First-principles data

With rSCAN, we obtain for tetragonal PbSiGe2 [P-4m2, No. 115] a unit cell volume of 104.8 Å³ and a number of atoms in the cell of 4.
With r2SCAN, we obtain for rhombohedral Mg3Ag12Cd3Al2 [R32, No. 155] a unit cell volume (hexagonal axes) of 1081 Å³ and a number of formula units Z of 3.
With r2SCAN+rVV10, we obtain for cubic La4Si3 [I-43d, No. 220] a volume of the unit cell (28 atoms) of 804.7 Å³.
With r2SCAN+rVV10, we obtain for monoclinic In3SnBi4 [C2/m, No. 12] a volume of the unit cell (16 atoms) of 481.3 Å³ and a volume per atom of 30.08 Å³.
With PET-OMAD-S (machine-learned potential), we obtain for monoclinic ordered Sc0.5In0.5N [Cm, No. 8] a unit cell volume of 235.9 Å³ and a number of atoms in the cell of 16.
With r2SCAN+U, we obtain for orthorhombic Ni2W2O9 [Cmc21, No. 36] a cell volume (52 atoms) of 705.1 Å³.
With r2SCAN+D3(BJ), we obtain for Ag5In [R32] a unit cell volume (hexagonal axes) of 315.4 Å³, a number of atoms in the cell of 18 and a volume per atom of 17.52 Å³.
With r2SCAN, we obtain for BiF3 [Cmcm] a unit cell volume of 217.7 Å³ and a number of formula units Z of 4.
With LAK, we obtain for Cd3In2SnO8 [Cm] a conventional cell volume (28 atoms) of 413.1 Å³ and a volume per atom of 14.75 Å³.
Calculations on CsTb7Ni4Cu12Si14Sb2 [P4/mmm] with r2SCAN yield a unit cell volume (Z = 1) of 672.8 Å³.
Calculations on SrCa7Ni4 [P1] with HSE06 yield a volume of the unit cell of 362.3 Å³ and a number of formula units Z of 1.
Calculations on trigonal ordered LiSr0.5Ca0.5Bi [P-3m1, No. 164] with PET-MAD-S 1.6 (machine-learned potential) yield a unit cell volume (6 atoms) of 166.4 Å³.
With r2SCAN, we obtain for orthorhombic CaFe2PN [Cmcm, No. 63] a volume of the conventional unit cell of 265.6 Å³ and a number of formula units Z of 4.
Calculations on monoclinic HfPtS4 [P2/m, No. 10] with MACE-MPA-0+D3(BJ) (machine-learned potential) yield a conventional cell volume of 119.6 Å³ and a number of formula units Z of 1.
Calculations on Cs3ReH6 [Fm-3m] with PBEsol yield a volume of the unit cell of 759.3 Å³ and a number of atoms in the cell of 40.
With r2SCAN+rVV10, we obtain for cubic AgZn [Fd-3m, No. 227] a unit-cell volume (16 atoms) of 248.7 Å³.
Calculations on tetragonal lithium metaniobate (LiNbO3) [P4mm, No. 99] with vdW-DF3-opt1 yield a conventional cell volume of 62.16 Å³ and a number of formula units Z of 1.
With r2SCAN, we obtain for SrWO4 [I41/amd] a cell volume V of 405.6 Å³ and a number of atoms in the cell of 24.
Calculations on rhombohedral ordered PbHf0.5Zr0.5O3 [R3m, No. 160] with SevenNet-0 (machine-learned potential) yield a cell volume V (hexagonal axes) of 448.7 Å³ and a number of atoms in the cell of 30.
Calculations on trigonal La2Al2Pb3Ge [P3m1, No. 156] with PBEsol yield a volume of the conventional unit cell (Z = 1) of 220.0 Å³ and a volume per atom of 27.50 Å³.
With PBEsol, we obtain for orthorhombic IrCuS4 [Cmmm, No. 65] a unit cell volume of 207.4 Å³ and a number of formula units Z of 2.
Calculations on CoPt2Cu [P4/mmm] with SevenNet-0 (machine-learned potential) yield a unit cell volume (Z = 1) of 55.32 Å³.
With TM, we obtain for tetragonal Ga4SnAs2Se [I-42m, No. 121] a cell volume V (16 atoms) of 392.9 Å³.
With LDA, we obtain for ScTiIr [P-62m] a conventional cell volume of 153.9 Å³ and a number of formula units Z of 3.